Calculations on In4N3As in Pmm2 with GFN1-xTB (tight binding) (remark: without LO-TO splitting) yield a highest Γ-point phonon frequency of 434 cm⁻¹. Calculations on PdCo2NiGe4 in Pm with MACE-MPA-0 (machine-learned potential) (remark: without LO-TO splitting) yield a highest Γ-point phonon frequency of 254 cm⁻¹.